Calculated properties

Ba2AgAuSb2 (Pc), +0.5% uniaxial strain along [100] by SevenNet-0 (machine-learned potential) => strain energy Es 0.072 meV atom⁻¹, σ_uniaxial (tensile > 0) 0.142 GPa
TiCrAs (0001) (No. 189), non-spin-polarized by GGA-PBEsol => surface energy 2.5 J/m^2
Rb₂Sb₂STe₂Se (No. 1) by r2SCAN meta-GGA => average electronic part of the relative permittivity 6.038, static refractive index n(0) averaged over directions 2.457
La₂AgZn₄In₃ (No. 115) by r2SCAN meta-GGA => density of electronic states at εF 0.38 per eV per atom
Sr₃Cr₂TiO₉ (No. 5) by r2SCAN+U => elastic stiffness C44 117 GPa, elastic stiffness C55 115 GPa, elastic stiffness C66 122 GPa, elastic stiffness C15 -3.3 GPa, elastic stiffness C25 6.4 GPa, elastic stiffness C35 2.0 GPa
tetragonal AlGaAs₂(100) [zincblende (110)]/tetragonal AgInS₂(110) heterojunction by r2SCAN+rVV10 with dielectric-dependent hybrid r2SCAN band edges (remark: not checked against measurements) => valence band offset of AlGaAs₂ with respect to AgInS₂ 0.86 eV, conduction band offset of AlGaAs₂ with respect to AgInS₂ 0.96 eV
Co₄Si₃ (No. 229) by r2SCAN meta-GGA => theoretical density 6.87 g/cc, E_compound − E_competing phases 118 meV atom⁻¹, cohesion energy 4.99 eV per atom, density of states at the Fermi level 0.26 per eV per atom
Mg2InAl (P4/mmm) by r2SCAN meta-GGA => formation energy from the elements -0.1 eV per atom
Ca₂Ag₃InSn₄ (No. 115) by r2SCAN meta-GGA => real dielectric function ε1(633 nm) 4.2, Im(ε) at 633 nm 20
V2I3Br3 (Pm) by r2SCAN+U+rVV10 => average Bader charge of V 1.52 e, average Bader charge of I -0.43 e, average Bader charge of Br -0.58 e
β-disilver carbonate by r2SCAN meta-GGA => mean Ag Bader volume 18.4 Å^3, mean C Bader volume 3.0 Å^3, mean O Bader volume 12.4 Å^3
BaPbGeO₄ (No. 19) by r2SCAN meta-GGA => ΔE_hull 0.0 meV atom⁻¹, cohesion energy 5.02 eV per atom, theoretical density 6.53 g/cc, formation energy per atom including spin-orbit coupling -2.108 eV per atom
Sc₂ZrAl (No. 123) by r2SCAN meta-GGA => theoretical Eg 0.0 eV
GaAl₄Sb₂As₃ (No. 119) by SG4 => single-crystal elastic constant C13 49.70 GPa, single-crystal elastic constant C33 91.44 GPa, single-crystal elastic constant C44 42.86 GPa, Poisson's ratio from the Hill-averaged bulk and shear moduli 0.279, Vickers hardness HV from an empirical formula 5.092 GPa, longitudinal sound speed in the polycrystalline material 5.064 km/s
R-3m YOF(0001) on I-42d CuAlSe2(101) by r2SCAN+rVV10 with HSE06 band edges => valence band offset of YOF with respect to CuAlSe₂ -2.86 eV, conduction band offset of YOF with respect to CuAlSe₂ 1.49 eV
Ca₅Sn (No. 65) by r2SCAN meta-GGA => atomic volume 35 Å^3/atom